{"formula": "VFe2Sr3O9", "sg": "P-3m1, no. 164", "xc": "r²SCAN+U", "d ln μ/d ln V of the magnetic moment μ": 0.12, "K [GPa]": 155}
{"formula": "Sc4CoNi2Rh", "sg": "R-3m", "xc": "r2SCAN", "d ln μ/d ln V of the magnetic moment μ": 2.99, "K [GPa]": 111}
{"formula": "V4NbTi", "sg": "F-43m, no. 216", "xc": "r2SCAN", "d ln μ/d ln V of the magnetic moment μ": 5.22, "K [GPa]": 169}
{"formula": "Co10FeB3", "sg": "Fm-3m, no. 225", "xc": "r2SCAN", "d ln μ/d ln V of the magnetic moment μ": 0.84, "K [GPa]": 226}